The Sn–Cu complex (Sn_Si–Cu_i) in diamond cubic elemental silicon was studied in DFT-r2SCAN, where its binding energy of the complex for (Sn_Si–Cu_i)⁺¹ from Sn_Si⁰ + Cu_i⁺¹ (positive = bound) equals 0.04 eV and its binding energy of the complex for (Sn_Si–Cu_i)⁰ from Sn_Si⁰ + Cu_i⁰ (positive = bound) equals 0.01 eV.